{"formula": "TaRh5", "sg": "Cmmm", "xc": "PBEsol", "conventional cell volume [Å³]": 168.4, "number of atoms in the cell": 12}
{"formula": "Ni4TiW", "sg": "C2/m", "xc": "PET-OMat-S (machine-learned potential)", "unit-cell volume (12 atoms) [Å³]": 148.2, "volume per atom [Å³]": 12.35}
{"formula": "Li3Ga", "sg": "Fm-3m", "xc": "rMS-RPBEl", "volume of the conventional unit cell [Å³]": 265.2, "number of formula units Z": 4}
{"formula": "Y4Ag3Cd", "sg": "P4/mmm", "xc": "PBEsol", "conventional cell volume (Z = 1) [Å³]": 187.8}
{"formula": "delafossite silver chromite", "sg": "R-3m", "xc": "r2SCAN+U", "cell volume V (hexagonal axes, 12 atoms) [Å³]": 144.2, "volume per atom [Å³]": 12.02}
{"formula": "wurtzite BeO", "sg": "P63mc", "xc": "PBEsol", "cell volume [Å³]": 27.56, "number of atoms in the cell": 4}
{"formula": "yttrium scandate", "sg": "Imma", "xc": "LDA", "cell volume V (Z = 4) [Å³]": 238.8}
{"formula": "CCrNW", "sg": "I-4m2", "xc": "SevenNet-0 (machine-learned potential)", "unit cell volume [Å³]": 157.2, "number of formula units Z": 4, "volume per atom [Å³]": 9.825}
{"formula": "AlAs2GaIn2PSb", "sg": "Pm", "xc": "M06-SX", "unit-cell volume [Å³]": 208.7, "number of formula units Z": 1}
{"formula": "AgF3Mn", "sg": "Pm-3m", "xc": "LDA", "unit-cell volume [Å³]": 62.64, "number of atoms in the cell": 5, "volume per atom [Å³]": 12.53}
{"formula": "CoGeLu", "sg": "Pnma", "xc": "r²SCAN", "volume of the conventional unit cell (Z = 4) [Å³]": 199.9}
{"formula": "Ba2GaSe4", "sg": "P2_1/c", "xc": "PET-OMat-S (machine-learned potential)", "unit cell volume [Å³]": 1790, "number of atoms in the cell": 56, "volume per atom [Å³]": 31.97}
{"formula": "In2Ga3As3Sb2", "sg": "R3m", "xc": "N12", "conventional cell volume (hexagonal axes, 30 atoms) [Å³]": 817.0, "volume per atom [Å³]": 27.23}
{"formula": "GePdPtSi", "sg": "Pm", "xc": "LDA", "cell volume (8 atoms) [Å³]": 120.4}
{"formula": "AlAuPdZr", "sg": "F-43m", "xc": "LDA", "unit cell volume [Å³]": 266.6, "number of atoms in the cell": 16}
{"formula": "Th2CeO6", "sg": "Immm", "xc": "r2SCAN+D4", "volume of the conventional unit cell [Å³]": 254.9, "number of atoms in the cell": 18}
{"formula": "Bi3SbTe6", "sg": "Pm", "xc": "r2SCAN+D3(BJ)", "unit cell volume (10 atoms) [Å³]": 344.8, "volume per atom [Å³]": 34.48}
{"formula": "antifluorite K2PtCl6", "sg": "Fm-3m", "xc": "PET-OMat-S (machine-learned potential)", "unit cell volume (36 atoms) [Å³]": 1003}
{"formula": "HfLa2O6Zn", "sg": "R-3", "xc": "MACE-MPA-0 (machine-learned potential)", "volume of the conventional unit cell (hexagonal axes) [Å³]": 405.0, "number of atoms in the cell": 30}
{"formula": "InS2Ta", "sg": "P-6m2", "xc": "r²SCAN", "volume of the conventional unit cell [Å³]": 83.68, "number of formula units Z": 1}
{"formula": "Li4NBr", "sg": "R-3m", "xc": "LAK", "cell volume (hexagonal axes, 18 atoms) [Å³]": 248.7, "volume per atom [Å³]": 13.82}
{"formula": "Mo3N4Ru", "sg": "P-6m2", "xc": "r2SCAN+SOC", "volume of the conventional unit cell [Å³]": 80.63, "number of atoms in the cell": 8, "volume per atom [Å³]": 10.08}
{"formula": "Ag3GaO4Pd", "sg": "C2/m", "xc": "r²SCAN", "conventional cell volume (Z = 12) [Å³]": 1423}
{"formula": "Heusler CuNi2Sb", "xc": "AM05", "volume of the unit cell [Å³]": 204.7, "number of atoms in the cell": 16, "volume per atom [Å³]": 12.79}